Calculated properties

When the hafnium titanium gold nitride HfTi2AuN (P4/mmm) is calculated with r2SCAN, the mean net atomic charge of Hf from Bader analysis is 1.72 e, the mean net atomic charge of Ti from Bader analysis is 1.37 e, the mean net atomic charge of Au from Bader analysis is -2.41 e and the mean net atomic charge of N from Bader analysis is -2.05 e.